Computed values

Crystal  Space group  Case  Theory  Remark  Result
As3BiSe6  P2_1/m, no. 11  -  r²SCAN+rVV10 and r²SCAN  -  strongest IR peak position 92 cm^-1; highest infrared intensity among the vibrational modes 1114 km/mol; IR intensity summed over all modes 5197 km/mol; max. polar LO freq. 259 cm^-1
Mg3SiO4F2  Pnma  -  r2SCAN  -  elastic stiffness C11 216 GPa; elastic stiffness C12 65.9 GPa; elastic stiffness C13 67.1 GPa; elastic stiffness C22 214 GPa; elastic stiffness C23 73.9 GPa; elastic stiffness C33 260 GPa
Cl5FNbRb2  I4mm, no. 107  -  r²SCAN+rVV10 shifted to the HSE06 gap  -  calculated absorption edge offset above E_g 1.03 eV; direct absorption onset at α = 10 μm⁻¹ 3.15 eV; direct optical absorption coefficient α at λ = 589 nm 0.00 per μm; ideal solar cell efficiency η (thickness L = 0.5 μm, direct absorption) 2.3 %
In3Rh9Si2Y3  P-62m, no. 189  -  r2SCAN  -  bulk elastic modulus 158 GPa
AlMn3Ti2  P6_3/mmc, no. 194  double counting: fixed, bands: pbesol, kelvin: 600  PBEsol+DMFT at 600 K with a fixed double counting, paramagnetic  -  DMFT bandgap E_g in the PM phase 0.0 eV; m*/m_DFT from DMFT 1.90; γ per formula unit (DMFT) 25.2 mJ/(mol K²); largest persistent on-site moment along one axis in the paramagnetic DMFT solution 0.90 Bohr magnetons; maximum DMFT instantaneous local moment √⟨m_z²⟩ 2.31 Bohr magnetons
Ce2Pt4Sn3Zn  P-4m2, no. 115  -1.5% biaxial strain parallel to (110)  PBEsol  -  atomic volume 21 Å3/atom
CeMo6S8  R-3, no. 148  at 600 kelvin  r2SCAN  metallic, and in good metals electrons carry most of the heat; the lattice part leaves out scattering by electrons, so may be too high  lattice component of thermal conductivity (κ_l) 1.7 W/(m·K); isotopically pure lattice thermal conductivity 1.7 W/(m·K); lattice thermal conductivity κ_L for 100 nm grains 1.4 W/(m·K); lattice thermal diffusivity α_L 0.80 mm²/s; volumetric heat capacity at constant volume 2.16 MJ/(m³ K); heat-capacity-weighted anharmonic linewidth (% of frequency) 2.5
BeCu4Hf  R3m, no. 160  -  r2SCAN  -  R at λ = 450 nm 58 %; R at λ = 550 nm 64 %; R at λ = 633 nm 70 %; R at λ = 650 nm 71 %